Formula & Symmetry & Theory & Result \\
\hline
ZrV$_{4}$Hf & F$\bar{4}$3m & rev-vdW-DF2 & unit-cell volume 385.2 Å³; number of formula units Z 4 \\
TaAs & P63/mmc & SCAN & unit-cell volume (4 atoms) 84.41 Å³ \\
Al$_{4}$PAs$_{2}$Sb & Pmm2 & DFT (PBE) & unit-cell volume (8 atoms) 194.3 Å³ \\
Mg$_{4}$ZnS$_{5}$ & R3m & HSE06 hybrid DFT & unit-cell volume (hexagonal axes, 30 atoms) 664.1 Å³ \\